Within r²SCAN + spin-orbit coupling, positive charge carriers (holes) in Ba3Al3P5 (R-3c) is found to have a S (900 K, doping 1e+18 cm⁻³) of 690 uV/K, a S (900 K, doping 1e+19 cm⁻³) of 491 uV/K, a S (900 K, doping 1e+20 cm⁻³) of 292 uV/K and a S (900 K, doping 1e+21 cm⁻³) of 92 uV/K.

Holes in LaAg3Se3 (R-3) was studied in r²SCAN + spin-orbit coupling, where its S (900 K, doping 1e+18 cm⁻³) equals 696 uV/K, its S (900 K, doping 1e+19 cm⁻³) equals 500 uV/K, its S (900 K, doping 1e+20 cm⁻³) equals 311 uV/K and its S (900 K, doping 1e+21 cm⁻³) equals 147 uV/K.

Holes in CdBeTe2 (Pmn21) was studied in r²SCAN + spin-orbit coupling, where its S (900 K, doping 1e+18 cm⁻³) equals 601 uV/K, its S (900 K, doping 1e+19 cm⁻³) equals 404 uV/K, its S (900 K, doping 1e+20 cm⁻³) equals 218 uV/K and its S (900 K, doping 1e+21 cm⁻³) equals 72 uV/K.

Within HSE06 + spin-orbit coupling, positive charge carriers (holes) in Ag4TiSe4 (I-42m) is found to have a S (900 K, doping 1e+18 cm⁻³) of 735 uV/K, a S (900 K, doping 1e+19 cm⁻³) of 537 uV/K, a S (900 K, doping 1e+20 cm⁻³) of 340 uV/K and a S (900 K, doping 1e+21 cm⁻³) of 159 uV/K.

Within r²SCAN + spin-orbit coupling, holes in Bi2Se2S (R-3m) (remark: The undoped crystal's own electrons and holes change the coefficient by 10 μV/K or more up to 10¹⁸ per cm³ at 300 K, up to 10¹⁹ at 600 K and up to 10²⁰ at 900 K, and the second set's often at heavier doping and lower temperature too. Those values, of which some even have their sign reversed, hang on the gap, and on giving electrons and holes the same relaxation time. r2SCAN usually makes a gap too narrow. HSE06 gives these bands a gap of 0.13 eV) is found to have a S (900 K, doping 1e+20 cm⁻³) of 248 uV/K and a S (900 K, doping 1e+21 cm⁻³) of 136 uV/K.

Within HSE06 + spin-orbit coupling, holes in SnGeS2 (Pmc21) is found to have a S (900 K, doping 1e+18 cm⁻³) of 632 uV/K, a S (900 K, doping 1e+19 cm⁻³) of 438 uV/K, a S (900 K, doping 1e+20 cm⁻³) of 261 uV/K and a S (900 K, doping 1e+21 cm⁻³) of 139 uV/K.

Positive charge carriers (holes) in Li2PdF6 (P42/mnm) was studied in r²SCAN + spin-orbit coupling (remark: The holes are so heavy that they may hop rather than move in bands, which the calculation assumes), where its S (900 K, doping 1e+18 cm⁻³) equals 858 uV/K, its S (900 K, doping 1e+19 cm⁻³) equals 660 uV/K, its S (900 K, doping 1e+20 cm⁻³) equals 462 uV/K and its S (900 K, doping 1e+21 cm⁻³) equals 262 uV/K.

Within HSE06 + spin-orbit coupling, electrons in Y2Se2S (Cmcm) is found to have a S (900 K, doping 1e+18 cm⁻³) of -563 uV/K, a S (900 K, doping 1e+19 cm⁻³) of -367 uV/K and a S (900 K, doping 1e+20 cm⁻³) of -181 uV/K.

Positive charge carriers (holes) in diindium pentatelluride(I) was studied in r²SCAN + spin-orbit coupling (remark: The undoped crystal's own electrons and holes change the coefficient by 10 μV/K or more up to 10¹⁸ per cm³ at 900 K, and the second set's often at heavier doping and lower temperature too. Those values hang on the gap, and on giving electrons and holes the same relaxation time. r2SCAN usually makes a gap too narrow. HSE06 gives these bands a gap of 1.22 eV), where its S (900 K, doping 1e+18 cm⁻³) equals 410 uV/K, its S (900 K, doping 1e+19 cm⁻³) equals 503 uV/K, its S (900 K, doping 1e+20 cm⁻³) equals 311 uV/K and its S (900 K, doping 1e+21 cm⁻³) equals 124 uV/K.

Electron carriers in Ca2Ag3TaO6 (C2/m) was studied in HSE06 + spin-orbit coupling, where its S (900 K, doping 1e+18 cm⁻³) equals -594 uV/K, its S (900 K, doping 1e+19 cm⁻³) equals -397 uV/K, its S (900 K, doping 1e+20 cm⁻³) equals -209 uV/K and its S (900 K, doping 1e+21 cm⁻³) equals -89 uV/K.

Within HSE06 + spin-orbit coupling, electron carriers in CaVSbO6 (P-31c) is found to have a S (900 K, doping 1e+18 cm⁻³) of -717 uV/K, a S (900 K, doping 1e+19 cm⁻³) of -518 uV/K, a S (900 K, doping 1e+20 cm⁻³) of -321 uV/K and a S (900 K, doping 1e+21 cm⁻³) of -136 uV/K.

Within HSE06 + spin-orbit coupling, electron carriers in Ca2TiO4 (Pnma) is found to have a S (900 K, doping 1e+18 cm⁻³) of -627 uV/K, a S (900 K, doping 1e+19 cm⁻³) of -429 uV/K, a S (900 K, doping 1e+20 cm⁻³) of -237 uV/K and a S (900 K, doping 1e+21 cm⁻³) of -81 uV/K.

Within r²SCAN + spin-orbit coupling, electron carriers in Al3BN4 (Cm) is found to have a S (900 K, doping 1e+18 cm⁻³) of -602 uV/K, a S (900 K, doping 1e+19 cm⁻³) of -406 uV/K, a S (900 K, doping 1e+20 cm⁻³) of -230 uV/K and a S (900 K, doping 1e+21 cm⁻³) of -109 uV/K.

Within HSE06 + spin-orbit coupling, electron carriers in Bi2GeO5 (C2/c) is found to have a S (900 K, doping 1e+18 cm⁻³) of -681 uV/K, a S (900 K, doping 1e+19 cm⁻³) of -482 uV/K, a S (900 K, doping 1e+20 cm⁻³) of -285 uV/K and a S (900 K, doping 1e+21 cm⁻³) of -95 uV/K.

Within r²SCAN + spin-orbit coupling, positive charge carriers (holes) in Zr2TiPd4As4 (Pm) (remark: The undoped crystal's own electrons and holes change the coefficient by 10 μV/K or more up to 10²⁰ per cm³ at 300 K, up to 10²¹ at 600 K and up to 10²¹ at 900 K, and the second set's often at heavier doping and lower temperature too. Those values, of which some even have their sign reversed, hang on the overlap, and on giving electrons and holes the same relaxation time. r2SCAN can close a real gap. HSE06 gives these bands no gap) is found to have a S (900 K, doping 1e+18 cm⁻³) of 6 uV/K, a S (900 K, doping 1e+19 cm⁻³) of 6 uV/K, a S (900 K, doping 1e+20 cm⁻³) of 9 uV/K and a S (900 K, doping 1e+21 cm⁻³) of 31 uV/K.

Within HSE06 + spin-orbit coupling, electron carriers in Tl2GeS3 (P-1) is found to have a S (900 K, doping 1e+18 cm⁻³) of -694 uV/K, a S (900 K, doping 1e+19 cm⁻³) of -496 uV/K, a S (900 K, doping 1e+20 cm⁻³) of -302 uV/K and a S (900 K, doping 1e+21 cm⁻³) of -123 uV/K.

Within r²SCAN + spin-orbit coupling, electron carriers in BaIr4S8 (C2/m) (remark: The undoped crystal's own electrons and holes change the coefficient by 10 μV/K or more up to 10¹⁹ per cm³ at 900 K, and the second set's often at heavier doping and lower temperature too. Those values hang on the gap, and on giving electrons and holes the same relaxation time. r2SCAN usually makes a gap too narrow. HSE06 gives these bands a gap of 1.61 eV) is found to have a S (900 K, doping 1e+18 cm⁻³) of -327 uV/K, a S (900 K, doping 1e+19 cm⁻³) of -530 uV/K, a S (900 K, doping 1e+20 cm⁻³) of -348 uV/K and a S (900 K, doping 1e+21 cm⁻³) of -152 uV/K.

Within HSE06 + spin-orbit coupling, positive charge carriers (holes) in ThNCl (thorium nitride chloride) (P4/nmm) is found to have a S (900 K, doping 1e+18 cm⁻³) of 797 uV/K, a S (900 K, doping 1e+19 cm⁻³) of 599 uV/K, a S (900 K, doping 1e+20 cm⁻³) of 401 uV/K and a S (900 K, doping 1e+21 cm⁻³) of 204 uV/K.

Within HSE06 + spin-orbit coupling, electron carriers in tetragonal perovskite barium metatitanate is found to have a S (900 K, doping 1e+18 cm⁻³) of -666 uV/K, a S (900 K, doping 1e+19 cm⁻³) of -468 uV/K, a S (900 K, doping 1e+20 cm⁻³) of -273 uV/K and a S (900 K, doping 1e+21 cm⁻³) of -101 uV/K.

Within r²SCAN + spin-orbit coupling, positive charge carriers (holes) in BaAgGaF6 (P312) (remark: The holes are so heavy that they may hop rather than move in bands, which the calculation assumes) is found to have a S (900 K, doping 1e+18 cm⁻³) of 875 uV/K, a S (900 K, doping 1e+19 cm⁻³) of 677 uV/K, a S (900 K, doping 1e+20 cm⁻³) of 478 uV/K and a S (900 K, doping 1e+21 cm⁻³) of 278 uV/K.

Holes in BiTa2O6F (Imma) was studied in r²SCAN + spin-orbit coupling, where its S (900 K, doping 1e+18 cm⁻³) equals 857 uV/K, its S (900 K, doping 1e+19 cm⁻³) equals 659 uV/K, its S (900 K, doping 1e+20 cm⁻³) equals 461 uV/K and its S (900 K, doping 1e+21 cm⁻³) equals 262 uV/K.

Positive charge carriers (holes) in olivine-type Ca2SnS4 was studied in r²SCAN + spin-orbit coupling, where its S (900 K, doping 1e+18 cm⁻³) equals 736 uV/K, its S (900 K, doping 1e+19 cm⁻³) equals 537 uV/K, its S (900 K, doping 1e+20 cm⁻³) equals 341 uV/K and its S (900 K, doping 1e+21 cm⁻³) equals 155 uV/K.

Electron carriers in ScV3O9 (C2/c) was studied in HSE06 + spin-orbit coupling, where its S (900 K, doping 1e+18 cm⁻³) equals -730 uV/K, its S (900 K, doping 1e+19 cm⁻³) equals -532 uV/K, its S (900 K, doping 1e+20 cm⁻³) equals -335 uV/K and its S (900 K, doping 1e+21 cm⁻³) equals -153 uV/K.

Within HSE06 + spin-orbit coupling, positive charge carriers (holes) in ZnGaAlTe3Se (P1) is found to have a S (900 K, doping 1e+18 cm⁻³) of 640 uV/K, a S (900 K, doping 1e+19 cm⁻³) of 443 uV/K, a S (900 K, doping 1e+20 cm⁻³) of 260 uV/K and a S (900 K, doping 1e+21 cm⁻³) of 118 uV/K.

Within r²SCAN + spin-orbit coupling, positive charge carriers (holes) in SnGe3Te4 (R3m) (remark: The undoped crystal's own electrons and holes change the coefficient by 10 μV/K or more up to 10¹⁸ per cm³ at 300 K, up to 10¹⁹ at 600 K and up to 10¹⁹ at 900 K, and the second set's often at heavier doping and lower temperature too. Those values hang on the gap, and on giving electrons and holes the same relaxation time. r2SCAN usually makes a gap too narrow. HSE06 gives these bands a gap of 0.17 eV) is found to have a S (900 K, doping 1e+18 cm⁻³) of 50 uV/K, a S (900 K, doping 1e+19 cm⁻³) of 132 uV/K and a S (900 K, doping 1e+20 cm⁻³) of 212 uV/K.

Positive charge carriers (holes) in RbSc(SO4)2 (P-3m1) was studied in HSE06 + spin-orbit coupling, where its S (900 K, doping 1e+18 cm⁻³) equals 864 uV/K, its S (900 K, doping 1e+19 cm⁻³) equals 665 uV/K, its S (900 K, doping 1e+20 cm⁻³) equals 467 uV/K and its S (900 K, doping 1e+21 cm⁻³) equals 268 uV/K.

Positive charge carriers (holes) in RbNdO2 (R-3m) was studied in HSE06, where its S (900 K, doping 1e+18 cm⁻³) equals 926 uV/K, its S (900 K, doping 1e+19 cm⁻³) equals 728 uV/K, its S (900 K, doping 1e+20 cm⁻³) equals 530 uV/K and its S (900 K, doping 1e+21 cm⁻³) equals 332 uV/K.

Holes in Mg3AsN (P4/mbm) was studied in HSE06 + spin-orbit coupling, where its S (900 K, doping 1e+18 cm⁻³) equals 633 uV/K, its S (900 K, doping 1e+19 cm⁻³) equals 436 uV/K, its S (900 K, doping 1e+20 cm⁻³) equals 251 uV/K and its S (900 K, doping 1e+21 cm⁻³) equals 127 uV/K.

Electron carriers in Ge3Si2O(PO4)6 (P-31c) was studied in r²SCAN + spin-orbit coupling, where its S (900 K, doping 1e+18 cm⁻³) equals -582 uV/K, its S (900 K, doping 1e+19 cm⁻³) equals -385 uV/K, its S (900 K, doping 1e+20 cm⁻³) equals -195 uV/K and its S (900 K, doping 1e+21 cm⁻³) equals -41 uV/K.

Within HSE06 + spin-orbit coupling, positive charge carriers (holes) in Ba4YSbO8 (Cmmm) (remark: The holes are so heavy that they may hop rather than move in bands, which the calculation assumes) is found to have a S (900 K, doping 1e+18 cm⁻³) of 843 uV/K, a S (900 K, doping 1e+19 cm⁻³) of 645 uV/K, a S (900 K, doping 1e+20 cm⁻³) of 447 uV/K and a S (900 K, doping 1e+21 cm⁻³) of 257 uV/K.

Within HSE06 + spin-orbit coupling, electron carriers in chalcopyrite AISe is found to have a S (900 K, doping 1e+18 cm⁻³) of -352 uV/K, a S (900 K, doping 1e+19 cm⁻³) of -174 uV/K and a S (900 K, doping 1e+20 cm⁻³) of -62 uV/K.

Within r²SCAN + spin-orbit coupling, electron carriers in LiHC2O2 (P-1) is found to have a S (900 K, doping 1e+18 cm⁻³) of -815 uV/K, a S (900 K, doping 1e+19 cm⁻³) of -616 uV/K, a S (900 K, doping 1e+20 cm⁻³) of -418 uV/K and a S (900 K, doping 1e+21 cm⁻³) of -218 uV/K.